Computed values

Sc₂MnS₄ (C2/m, no. 12), evaluated at temperature T = 300 K; r2SCAN meta-GGA; frequency ω at which the normalized cumulative κL reaches 50% 66 cm^-1; frequency ω at which the normalized cumulative κL reaches 90% 224 cm^-1
CuFeMg₄La₂ (Amm2, no. 38); r2SCAN meta-GGA; PDOS(EF) of lanthanum 5d orbitals per eV per atom of La 0.91; PDOS(EF) of lanthanum 4f orbitals per eV per atom of La 0.11; PDOS(EF) of iron 3d orbitals per eV per atom of Fe 0.96; PDOS(EF) of copper 3d orbitals per eV per atom of Cu 0.050
Ga₂Mg₃Y (Immm, no. 71); r2SCAN meta-GGA; absorption cross section per particle volume (C_abs/V) for a small sphere immersed in water, 400 to 700 nm 12 μm²/μm³; absorption cross section per particle volume (C_abs/V) for a small sphere immersed in water, 700 to 1350 nm 3.8 μm²/μm³
Y11VB18O3 (P3m1); r2SCAN meta-GGA; bulk modulus B0 172 GPa
Na2AuBi (Cmcm); SevenNet-0 (machine-learned potential); lowest zone-center optical phonon frequency (negative if imaginary) 24.08 cm^-1
AlAg₂BS₄ (I4̄, no. 82), (001) plane strained biaxially by +1.5%, remaining dimensions unchanged; optB88-vdW; E_strain 4.525 meV/atom; mean in-plane stress (negative in compression) 2.361 GPa
BaGa₂GeSe₆ (BGGSe) (P1, no. 1), free holes; HSE06 + spin-orbit coupling; S (900 K, doping 1e+18 cm⁻³) 744 μV/K; S (900 K, doping 1e+19 cm⁻³) 545 μV/K; S (900 K, doping 1e+20 cm⁻³) 350 μV/K; S (900 K, doping 1e+21 cm⁻³) 170 μV/K
AlZn₅Sc₆ (Cmmm, no. 65); r2SCAN meta-GGA; elastic constant C11 166 GPa; elastic constant C12 13.0 GPa; elastic constant C13 64.8 GPa; elastic constant C22 170 GPa; elastic constant C23 64.0 GPa; elastic constant C33 118 GPa
ZnGeAsP (Cc); r2SCAN meta-GGA; effective hole mass along a direction tilted 2° from the normal to the a–b plane 0.30 mₑ; hole effective mass along the b axis 0.38 mₑ; hole effective mass mh* at 2° from [100] 0.40 mₑ
Rb6BaBr8 (Fm-3m); r2SCAN+rVV10; volume 43 Å³/atom
BaSnF6 (Fm-3m), +1.6% biaxial strain in the (111) plane; G0W0+BSE; Eb (lowest direct exciton) 3.342 eV; photon energy of the first optically allowed exciton resonance 7.823 eV; refractive index n at 589 nm with electron-hole interaction 1.354
BaGdCuO₅B (P4bm, no. 100); r2SCAN+U; volume 12 Å³/atom
Ti₂CaO₅ (Pmmn, no. 59), Zn atom occupying a Ti lattice site; the study of a defect (r2SCAN, against HSE06's band edges); formation energy of the defect with the Fermi level at mid-gap, under growth conditions that favour it 2.54 eV; formation energy of the defect on its preferred site (Fermi level at midgap, most favourable chemical potentials) 2.54 eV
Al₃RhSc₂ (P6₃/mmc, no. 194); r2SCAN meta-GGA; theoretical bandgap energy 0.0 eV
Ti₁₂Zr₆O (R3̄m, no. 166), (101̄1) surface; r2SCAN meta-GGA; γ_surf 1.9 J/m²
MgSbS₂Cl (C2/m, no. 12); r2SCAN+rVV10; in-plane electron effective mass 0.33 mₑ; electron effective mass for density of states calculations 0.90 mₑ; effective density of states in the conduction band at 300 K 2.2e+19 cm⁻³; energy difference between the first and second conduction bands 0.46 eV; effective mass (holes) 2.0 mₑ; in-plane hole effective mass m*h,∥ 1.6 mₑ
Bi₅MgLa₃ (P6₃/mcm, no. 193), (0001) surface, terminated by half a plane of MgBi₂, with La₃Bi₃ beneath; r2SCAN+rVV10; γ_surf 0.7 J/m²
GaRhSc (P6̄2m, no. 189); r2SCAN meta-GGA; average volume of scandium atoms by Bader partitioning 10.8 Å³; average volume of rhodium atoms by Bader partitioning 22.9 Å³; average volume of gallium atoms by Bader partitioning 16.6 Å³
Na2ThSnSe4 (P2/m); r2SCAN+rVV10; volume 27 Å³/atom
PdRhCoTa (Pmmm, no. 47); r2SCAN meta-GGA; free-carrier plasma frequency 3.26 eV; rms electron group velocity at EF 3.91 ×10⁵ m/s; ρ0λ product 23.2 ×10⁻¹⁶ Ω m²; ωp,min 2.53 eV; plasma frequency along the direction where it is highest 3.60 eV; best-axis ρλ 17.4 ×10⁻¹⁶ Ω m²
CrBeSm₃S₇ (P6₃, no. 173); r2SCAN meta-GGA; splitting between the top valence band and the next same-spin band 0.00 eV
SnAu₂BaSe₃S (P1, no. 1), evaluated at temperature T = 300 K; r2SCAN+rVV10; size of cubic forces relative to harmonic forces in per cent for classical thermal motion 22; four-phonon scattering as a percentage of all scattering of heat-carrying phonons 15; coherences' conductivity κC as a percentage of total lattice thermal conductivity 9
Zr₃O (R3̄c, no. 167), (112̄3) surface, terminated by half a plane of O, with 3 Zr beneath; r2SCAN meta-GGA; displacement of surface oxygen atoms away from the middle of the slab -0.28 Å
Rb3NbPo4 (I-43m); r2SCAN+rVV10; electron effective mass m* 0.92 mₑ